ordered Hf₀.₅Zr₀.₅O₂ [Pc], substitutional lanthanum impurity at the zirconium site paired with a substitutional aluminum impurity at the zirconium site, chemically ordered alloy by HSE06 -> net spin moment (charge -2) 0 μB